First-principles data

At the r2SCAN+rVV10 level, C14H14N4O2 in P-1 shows a ΔEf of -0.1 eV atom⁻¹.
According to r2SCAN, Li5NI2 in Immm (on the lattice of Li5NBr2) has an electron effective mass of 0.39 mₑ.
According to PBEsol, LuMnC in P42/mmc has a calculated energy band gap of 0.0 eV.
At the r2SCAN level, AgSn2Se3 in Immm shows a C11 of 90.9 GPa, a C12 of 37.3 GPa, a C13 of 51.4 GPa, a C22 of 124 GPa, a C23 of 37.5 GPa and a C33 of 84.2 GPa.
According to r2SCAN, Sn2Pd2Ca in C2/m has a mean net atomic charge of Ca from Bader analysis of 1.46 e, a mean net atomic charge of Pd from Bader analysis of -0.82 e and a mean net atomic charge of Sn from Bader analysis of 0.09 e.
According to r2SCAN, Sc3Te2Se in P-3m1 (uniaxial strain ∥ [0001]: -4.5%, transverse dimensions constant) has a lowest Γ-point phonon frequency excluding acoustic modes (imaginary reported as negative) of 107.1 cm⁻¹.
At the MACE-MPA-0 (machine-learned potential) level, AgPd2Sb in Fm-3m (remark: without LO-TO splitting) shows a highest Γ-point phonon frequency of 130 cm⁻¹.
According to r2SCAN, Ir2Cs3H9 in P63/mmc (remark: without LO-TO splitting) has a highest Γ-point phonon frequency of 2129 cm⁻¹.
At the vdW-DF2 level, HgMgTe2 in Pmn21 (remark: doubtful: it includes the strain energy of another functional's geometry) shows a ΔEf of -0.4 eV atom⁻¹.
According to G₀W₀@r2SCAN, before the exciton, GeTe2Se2S6O18F6 in P-1 has a calculated fundamental gap from G0W0 without electron–hole interaction of 3.66 eV.
At the r2SCAN level, Zn2Ru4Si3 in I4/mmm shows a bulk modulus B of 213 GPa.
At the HSE06 + spin-orbit coupling level, ZrIrBi in F-43m shows a thermopower S (undoped, T = 600 K) of -319 uV/K and a thermopower S (undoped, T = 900 K) of -187 uV/K.